trigonal Sm2O2S(0001) on top of monoclinic BiVO4(11-1) | r²SCAN+rVV10 | work of separation 0.716 J/m² | shortest distance across 2.17 Å | interface dipole -0.0253 eV
copper vanadium sulfide (CuVS2) (space group P6_3/mmc, hexagonal) | r2SCAN meta-GGA | bulk over shear modulus 1.92 | longitudinal sound speed 5.36 km/s | transverse sound speed 2.97 km/s | mean sound speed 3.31 km/s | Debye temperature 387 K | minimum lattice thermal conductivity 0.97 W/(m K)
Ba2OTe (space group P4/nmm, tetragonal), vacant Te site | r²SCAN+rVV10 with HSE06 band edges | zero phonon line (hole capture at charge +1) 1.45 eV | relaxation energy (hole capture at charge +1) 0.48 eV | mean phonon energy (hole capture at charge +1) 23 meV | lower bound on the Huang Rhys factor (hole capture at charge +1) 20.6 | classical barrier to nonradiative capture (hole capture at charge +1) 0.50 eV | emission peak if radiative (hole capture at charge +1) 0.98 eV
CuAu-I ordered GaInAs2 | HSE06 hybrid DFT | calculated least direct gap 0.71 eV | calculated band gap with spin-orbit coupling 0.58 eV | calculated least direct gap with spin-orbit coupling 0.58 eV [experiment: Ga0.5In0.5As (alloy, F-43m): band gap 0.72 eV (polycrystal, 300 K, direct, n = 5e16 to 2.5e18 cm-3, photoconductivity), band gap 0.81 eV]